Computed values

When CaRuNi3O8 (space group R-3m) is calculated with SOGGA11, the net magnetization is 0.30 μ_B/atom. We ran r²SCAN+rVV10 on Cu4(SO4)Se (space group P213) and found that its net magnetization is 0.00 μ_B/atom.